FrCsPb2F6 (#225), -0.8% biaxial strain in the (111) plane by DFT (r2SCAN) -> lowest zone-center optical phonon frequency (negative if imaginary) -71.41 1/cm
PbZrO3 (I4/mcm), (001) surface, ending in PbO over ZrO2 and, on the other side, ending in ZrO2 over PbO by DFT (r2SCAN) -> mean specific surface energy 0.94 J/m², average tensile surface stress (τ11 + τ22)/2 1.2 N/m
Ti3Mn3Ge2Si (P-62m) by DFT (r2SCAN) -> stiffness matrix element C11 225 GPa, stiffness matrix element C12 52.6 GPa, stiffness matrix element C13 83.7 GPa, stiffness matrix element C33 186 GPa, stiffness matrix element C44 102 GPa
YAuOSe (P4/nmm) by DFT (r2SCAN) -> linear pressure coefficient of Eg 24.8 meV/GPa, calculated change in band gap per unit volumetric strain -2.15 eV, calculated logarithmic volume derivative of the minimum direct bandgap -2.15 eV, bulk modulus B 86.5 GPa
Ti8C4O3 (#12) by DFT (r2SCAN) -> average volume of titanium atoms by Bader partitioning 9.4 Å^3, average volume of carbon atoms by Bader partitioning 12.8 Å^3, average volume of oxygen atoms by Bader partitioning 10.7 Å^3
4H-SiC, pair made of vanadium substituting for silicon and a silicon-site vacancy by hybrid DFT (HSE06) (remark: V_Si–v_Si can rearrange into a lower defect; v_Si can rearrange into a lower defect) -> complex binding energy (EF = Ev + Eg/2, positive means attraction) 0.74 eV
ZnNi9O10 (P-1) by r2SCAN+U and HSE06 -> wavenumber of the most intense infrared band 370 1/cm, intensity of the strongest IR band 3272 km/mol, total integrated IR intensity 11274 km/mol, frequency of the highest polar LO mode 591 1/cm
CoInTeO5 (#1) by r2SCAN+U+rVV10 -> E_form -1.40 eV atom⁻¹